Simulation summary

According to MACE-MPA-0 (machine-learned potential), Ba6LiN2Na in P-6m2 has a volume of the conventional unit cell (10 atoms) of 430.3 Å³.
At the DFT (PBEsol) level, Al4Ni3Ru in P4/mmm shows a volume of the conventional unit cell (8 atoms) of 97.19 Å³.